Calculated properties

K4Ca2Cd2Bi3Sb [Fmm2] by DFT (LDA) → volume of the conventional unit cell (48 atoms) 1592 Å³
IrCo2NiGe4 [P4/mmm] by PET-OMat-S (machine-learned potential) → cell volume 106.4 Å³, number of formula units Z 1
InScGaAl2N5 [Cm] by DFT (r2SCAN) → volume of the unit cell 245.9 Å³, number of formula units Z 2, volume per atom 12.29 Å³
C10H22PPt [P-1] by r2SCAN+rVV10 → unit cell volume 574.6 Å³, number of atoms in the cell 68
Ba3Ni4Sn8 [C2/m] by DFT-PBE → cell volume V 751.5 Å³, number of formula units Z 2
BaInGeH [P-3m1] by r2SCAN+rVV10 → volume of the conventional unit cell (Z = 2) 189.1 Å³
Lu5CSe4 [I4/m] by DFT-PBEsol → conventional cell volume 403.2 Å³, number of atoms in the cell 20
Ru6CN2 [P312] by DFT (LDA) → cell volume V (Z = 1) 98.98 Å³, volume per atom 11.00 Å³
LuNi2Pb [Fm-3m] by DFT (r2SCAN) → unit cell volume 266.4 Å³, number of formula units Z 4
zincblende GaSb by DFT-PBEsol → cell volume V (8 atoms) 228.6 Å³
In5P2AsSb2 [R3m] by MACE-MPA-0 (machine-learned potential) → volume of the unit cell (hexagonal axes) 924.5 Å³, number of atoms in the cell 30
NaLaCd4P4 [P2/m] by PET-MAD-S 1.6 (machine-learned potential) → cell volume V (10 atoms) 230.5 Å³